- Zr4NbC4 (I4/m): DFT-r2SCAN Im ε_inter at ħω = 3 eV 12, Im ε_inter at ħω = 5 eV 9.2
- Te (Pm-3m): r2SCAN+rVV10 Im ε_inter at ħω = 3 eV 0.20, Im ε_inter at ħω = 5 eV 0.10
- Al3Ga4 (P63/m): DFT-r2SCAN Im ε_inter at ħω = 3 eV 9.0, Im ε_inter at ħω = 5 eV 2.2
- PtRuTa2 (C2/m): DFT-r2SCAN Im ε_inter at ħω = 3 eV 18, Im ε_inter at ħω = 5 eV 14
- PdPtCuGa (Pmmm): DFT-r2SCAN Im ε_inter at ħω = 3 eV 12, Im ε_inter at ħω = 5 eV 6.4
- Cu5Ni6As (Immm): DFT-r2SCAN Im ε_inter at ħω = 0.5 eV 63, Im ε_inter at ħω = 0.75 eV 47, Im ε_inter at ħω = 1 eV 39, Im ε_inter at ħω = 1.25 eV 34, Im ε_inter at ħω = 1.5 eV 27, Im ε_inter at ħω = 2 eV 17
- Ca2Zn3Si (Fmmm): DFT-r2SCAN Im ε_inter at ħω = 3 eV 7.6, Im ε_inter at ħω = 5 eV 5.6
- Y2Ni3 (Fdd2): DFT-r2SCAN Im ε_inter at ħω = 3 eV 14, Im ε_inter at ħω = 5 eV 5.7
- Sn3In3Au4 (Cm): DFT-r2SCAN Im ε_inter at ħω = 3 eV 9.2, Im ε_inter at ħω = 5 eV 4.1
- YTi2Ir3 (P4/mmm): DFT-r2SCAN Im ε_inter at ħω = 3 eV 22, Im ε_inter at ħω = 5 eV 13